Computed values

r2SCAN+rVV10 run on SnInLiCl6 (space group P-31c) finished: Cl 3p electron count per atom (filled states) = 5.5, occupied Cl 3p band center relative to the valence band maximum = -2.56 eV
r2SCAN+rVV10 run on AlInSeS2 (space group Cmc2_1), at 300 K finished: median MFP of heat-carrying phonons = 68 nm, median group velocity of heat-carrying phonons = 2.2 km/s, thermal-conductivity-weighted median phonon lifetime = 27 ps
DFT-r2SCAN run on hexagonal lanthana (space group P-3m1), H_i-Sr_La associate finished: E_bind (positive means attraction) for Sr_La′ + H_i^• -> (Sr_La-H_i)^× = 0.28 eV, E_bind (positive means attraction) for Sr_La′ + H_i′ -> (Sr_La-H_i)′′ = -0.09 eV
DFT-r2SCAN run on ZrSi2O6 (space group C2/c), at 600 K finished: lattice contribution to the thermal conductivity parallel to a = 3.8 W/m-K, phonon thermal conductivity along b = 3.9 W/m-K, lattice thermal conductivity along [001] = 6.0 W/m-K
HSE06 + SOC run on cubic ZrO2 (space group Fm-3m), holes finished: maximum power factor divided by relaxation time at 300 K = 28 ×10¹⁰ W/(m K² s), maximum power factor divided by relaxation time at 600 K = 80 ×10¹⁰ W/(m K² s), maximum power factor divided by relaxation time at 900 K = 130 ×10¹⁰ W/(m K² s)
DFT-r2SCAN run on Sr2Ca2Pd3 (space group C2/m) finished: resistivity × MFP, worst axis = 35.8 ×10⁻¹⁶ Ω m²
r2SCAN+rVV10 run on C17H12FNO (space group P-1) finished: V/N = 9 Å^3/atom
DFT-r2SCAN run on ScAg2SrF8 (space group P-1) finished: mean Ag spin moment together with the spin it induces in its surroundings = 0.50 μB
DFT-r2SCAN run on GaCo3 (space group P6_3/mmc) finished: net magnetic moment μ = 1.2 μB/atom
r2SCAN+rVV10 run on Ba2SbTe5 (space group I4mm) finished: elastic modulus c11 = 76.3 GPa, elastic modulus c12 = 40.7 GPa, elastic modulus c13 = 20.1 GPa, elastic modulus c33 = 46.9 GPa, elastic modulus c44 = 11.3 GPa, elastic modulus c66 = 27.0 GPa
DFT-HSE06 run on calcium fluoride (space group Fm-3m), Sc_Ca center finished: zero-phonon line energy E_ZPL for capture of a hole by the defect with charge 0 = 7.58 eV, reorganization energy for hole capture by the q = 0 defect = 1.80 eV, mean phonon energy E_ph for capture of a hole by the 0 charge state = 49 meV, Huang–Rhys factor (lower bound) for hole capture in the 0 charge state = 36.6, classical barrier ΔE_b for non-radiative hole capture in the 0 charge state = 4.64 eV, emission peak energy for radiative hole capture in charge state 0 = 5.78 eV
r2SCANh run on strontium samarium oxide (space group Pnma) finished: density ρ = 6.97 g/cm³, decomposition energy (negative if stable) = 13 meV per atom